First-principles data

cubic InP(110) on chalcopyrite CuAlTe2(110), lattice match 3 | r2SCAN+rVV10 with HSE06 band edges (remark: this method missed its lab check) | VBM of InP relative to CuAlTe2: -0.33 eV | CBM of InP relative to CuAlTe2: -1.06 eV
orthorhombic Sb2Se3(100) on triclinic Nb2Se9(001) | r2SCAN+rVV10 with HSE06 band edges | VBM of Sb2Se3 relative to Nb2Se9: 0.25 eV | CBM of Sb2Se3 relative to Nb2Se9: 0.10 eV
tetragonal Zr3GeO8(001) on monoclinic HfZrO4(001) [ferroelectric hafnia (100)] | r2SCAN+rVV10 with HSE06 band edges | VBM of Zr3GeO8 relative to HfZrO4: -0.222 eV | CBM of Zr3GeO8 relative to HfZrO4: -0.226 eV
cubic Li2Se(110) on monoclinic TiS3(001) | r2SCAN+rVV10 with HSE06 band edges | VBM of Li2Se relative to TiS3: 0.151 eV | CBM of Li2Se relative to TiS3: 2.74 eV
cubic InSb(110) on cubic RuGe(110) | r2SCAN+rVV10 with HSE06 band edges | VBM of InSb relative to RuGe: -0.178 eV | CBM of InSb relative to RuGe: -0.639 eV
trigonal MgCl2(0001) on cubic Si(110) | r2SCAN+rVV10 with HSE06 band edges | VBM of MgCl2 relative to Si: -3.74 eV | CBM of MgCl2 relative to Si: 2.14 eV
cubic PbSe(111) on cubic InP(111)B, lattice match 3 | r2SCAN+rVV10 with HSE06 band edges | VBM of PbSe relative to InP: 0.393 eV | CBM of PbSe relative to InP: -0.678 eV
β-In2S3(001) on tetragonal Cu2ZnGeS4(001) | r2SCAN+rVV10 with HSE06 band edges | VBM of In2S3 relative to Cu2ZnGeS4: -1.23 eV | CBM of In2S3 relative to Cu2ZnGeS4: -0.96 eV